Li2PbGeTe4 [Cm] | r2SCAN+rVV10 | calculated Eg 0.72 eV
arsenopyrite-type RuSbS | DD-RSH-CAM with spin-orbit coupling | calculated Eg 1.28 eV
cubic Pu6In2C [Fm-3m, cubic] | r2SCAN meta-GGA | maximum on-site magnetic moment 4.59 Bohr magnetons | magnetization 1.77 T | unsigned degree of spin polarisation at EF 69 % | energetic preference for ferromagnetism over the lowest-lying alternative ordering 130 meV per magnetic atom
hexagonal Y2Ir9B6 [P6/mmm, hexagonal] | r2SCAN meta-GGA (remark: metallic, and in good metals electrons carry most of the heat) | bulk/shear modulus ratio 1.86 | longitudinal wave speed cL 5.62 km/s | sound velocity vT (shear mode) 3.15 km/s | Debye-averaged speed of sound 3.50 km/s | Debye temperature (ΘD) 435 K | amorphous limit of the lattice thermal conductivity 1.2 W m⁻¹ K⁻¹
triclinic C15H15FN2O3 [P-1, triclinic] | r2SCAN+rVV10 | N 2p orbital occupancy per atom 3.8 | nitrogen 2p band centre (filled states only, valence band top at zero) -5.26 eV | F 2p orbital occupancy per atom 5.3 | fluorine 2p band centre (filled states only, valence band top at zero) -5.49 eV
orthorhombic Ta2AuAl [Immm, orthorhombic], substitutional platinum impurity at the gold site, sublattice concentration 1/9 | r2SCAN meta-GGA | DOS near EF (about ±0.4 eV) 0.567 states/eV per atom
cubic Ag3SbO4 [P-43n, cubic] | r2SCAN meta-GGA | ΔHf -0.64 eV atom⁻¹
triclinic C14H15IO4S [P-1, triclinic] | r2SCAN+rVV10 | C–H nearest-neighbor distance 1.08 Å | C–O nearest-neighbor distance 1.21 Å | smallest carbon–carbon separation d_min 1.36 Å | O–S nearest-neighbor distance 1.50 Å | C–I nearest-neighbor distance 2.11 Å
CuAu3Ga2Al2Te8 [P-4] | r2SCAN+rVV10 | cell volume per atom 28.9 A^3/atom
orthorhombic MoIr2Al8 [Immm, orthorhombic] | r2SCAN meta-GGA | resistivity × MFP, worst axis 150 ×10⁻¹⁶ Ω m² | degree of transport spin polarisation 27 %
rhombohedral Lu3Mg2CrS8 [R-3m, rhombohedral] | r2SCAN meta-GGA | principal EFG component Vzz at the Lu site 5.48 ×10²¹ V/m² | quadrupole asymmetry parameter for lutetium 0.32 | magnitude of the Lu quadrupole coupling constant 462 MHz | highest nuclear quadrupole resonance frequency of lutetium 98.0 MHz | principal EFG component Vzz at the Mg site 0.092 ×10²¹ V/m² | quadrupole asymmetry parameter for magnesium 0.00
Pb2ZrTiO6 (110) [perovskite (100)]/NiO (100) interface | r2SCAN+rVV10 with HSE06 band edges | valence band discontinuity ΔEv (positive if higher in Pb2ZrTiO6) -0.34 eV